Computed values

cadmium germanium nitride in No. 166 / PET-OMAD-S (machine-learned potential) (remark: without LO-TO splitting) / maximum zone-center phonon frequency (no LO-TO splitting): 601 cm-1
rutile titanium dioxide in No. 136, (001) face, 4.5 Å thin film / HSEsol / calculated direct band gap: 2.980 eV; vs measured: bulk TiO2 (rutile, P42/mnm): smallest direct gap 3.2 eV